DFT results

According to DFT (r2SCAN), ZnIr2S4 (Fd-3m) has an isochoric molar heat capacity at 50 K of 28.0 J/(mol K), an isochoric molar heat capacity at 100 K of 74.2 J/(mol K), an isochoric molar heat capacity at 200 K of 130.9 J/(mol K), an isochoric molar heat capacity at 298 K of 151.9 J/(mol K), an isochoric molar heat capacity at 600 K of 168.7 J/(mol K) and an isochoric molar heat capacity at 1000 K of 172.2 J/(mol K).
According to DFT (r2SCAN), Ca3Ni2Sn7 (Cmmm) has an energy above the convex hull of 31 meV per atom, a cohesion energy of 3.64 eV per atom, a DOS at E_F of 0.47 per eV per atom, a band value of the electronic specific heat coefficient of 13.4 mJ/(mol K²), a ρ of 6.13 g/cm^3 and a DFT+SOC formation energy of -0.441 eV per atom.